Calculated properties

trigonal InSiTe3 [#162], calculated at 300 K / r2SCAN+rVV10 / cubic forces at classical thermal displacements percent of harmonic 18 / four phonon percent of heat carrying phonons scattering 7 / tunnelling percent of conductivity 5
orthorhombic SrCu2GeSe4 [#40], calculated at 300 K / DFT-r2SCAN / cubic forces at classical thermal displacements percent of harmonic 21 / four phonon percent of heat carrying phonons scattering 7 / tunnelling percent of conductivity 15
2H delafossite YCuO2, calculated at 300 K / DFT-r2SCAN / cubic forces at classical thermal displacements percent of harmonic 19 / four phonon percent of heat carrying phonons scattering 13 / tunnelling percent of conductivity 1
orthorhombic MgZnSe2 [#33], calculated at 300 K / r2SCAN+rVV10 / cubic forces at classical thermal displacements percent of harmonic 22 / four phonon percent of heat carrying phonons scattering 15 / tunnelling percent of conductivity 1
BaBiO2Cl [Cmcm], at 300 K / DFT-r2SCAN / cubic forces at classical thermal displacements percent of harmonic 17 / four phonon percent of heat carrying phonons scattering 9 / tunnelling percent of conductivity 4
orthorhombic Gd5Y3O12 [#24], calculated at 300 K / DFT-r2SCAN / cubic forces at classical thermal displacements percent of harmonic 14 / four phonon percent of heat carrying phonons scattering 2 / tunnelling percent of conductivity 6
tetragonal HoBi2O4Cl [#123], calculated at 600 K / DFT-r2SCAN / cubic forces at classical thermal displacements percent of harmonic 21 / four phonon percent of heat carrying phonons scattering 13 / tunnelling percent of conductivity 10
cubic SiO2 [#217], calculated at 300 K / DFT-r2SCAN / cubic forces at classical thermal displacements percent of harmonic 13
orthorhombic SrCa2S3 [#71], calculated at 600 K / DFT-r2SCAN / cubic forces at classical thermal displacements percent of harmonic 23 / four phonon percent of heat carrying phonons scattering 16 / tunnelling percent of conductivity 5
YAlIrO6 [P-31c], at 600 K / DFT-r2SCAN / cubic forces at classical thermal displacements percent of harmonic 19 / four phonon percent of heat carrying phonons scattering 6 / tunnelling percent of conductivity 9
rhombohedral ScIn2CrO6 [#146], calculated at 600 K / r2SCAN+U / cubic forces at classical thermal displacements percent of harmonic 21 / four phonon percent of heat carrying phonons scattering 7 / tunnelling percent of conductivity 9
TbVO4 [I41/amd], at 600 K / DFT-r2SCAN / cubic forces at classical thermal displacements percent of harmonic 19 / four phonon percent of heat carrying phonons scattering 11 / tunnelling percent of conductivity 11
rhombohedral Ca3MgMnO6 [#167], calculated at 300 K / r2SCAN+U / cubic forces at classical thermal displacements percent of harmonic 13 / four phonon percent of heat carrying phonons scattering 7 / tunnelling percent of conductivity 10
Ta3Si [P42/n], at 300 K / DFT-r2SCAN / cubic forces at classical thermal displacements percent of harmonic 11 / four phonon percent of heat carrying phonons scattering 6 / tunnelling percent of conductivity 1
tetragonal KLiS [#129], calculated at 600 K / DFT-r2SCAN / cubic forces at classical thermal displacements percent of harmonic 29 / four phonon percent of heat carrying phonons scattering 16 / tunnelling percent of conductivity 12
MgSn(AsO4)2 [C2/m], at 600 K / DFT-r2SCAN / cubic forces at classical thermal displacements percent of harmonic 21 / four phonon percent of heat carrying phonons scattering 9 / tunnelling percent of conductivity 11